Calculated properties

crystal; symmetry; case; experimental value; theory; calculated band-gap energy [eV]
Sb3AsN4O4; P1, No. 1; -; -; PBEsol; 1.4
AlBN2; R3m, No. 160; -; -; DD-PBE0; 4.8
CoMg; Pm-3m, No. 221; -; -; HSE06; 0.0
FePd2Zn; -; (110) film, about 8 Å thick; -; HSE06; 0.0
Mg2AgAlTe4; I-42m, No. 121; -; -; DD-r2SCANH; 3.0
CdGa2HfO6; P-6m2; -; -; LDA; 0.0
C19H12O2S2; C2/c, No. 15; -; -; HSE06; 3.4
MnFeSb; F-43m, No. 216; -; -; r²SCAN; 0.0
BiNb2Te3; P-3m1, No. 164; -; -; HSE06+D3(BJ); 0.0
Ca2MnGaO5; Ima2, No. 46; -; -; r2SCAN+U; 0.0
Hg2Zn3Te5; I-4m2, No. 119; ε_biax = +3% in the (001) plane; -; rev-vdW-DF2; 0.0
HgGeSb2; I-42d, No. 122; -; -; HSE06; 0.0
Ni5AuSn2; Amm2, No. 38; -; -; HISS; 0.0
GeS3; P21/m; -; GeS3 (amorphous): optical gap = 2.73 eV; HSE06; 0.4
1T-hafnium(IV) selenide; P-3m1, No. 164; nanosheet, 1-layer; bulk HfSe2 (P-3m1): band gap = 1.1 eV; PBE0@PBE; 2.1
two-layer pseudowollastonite (monocalcium silicate); -; [001] axis strained by +2.4%, remaining dimensions unchanged; -; HSE06; 6.4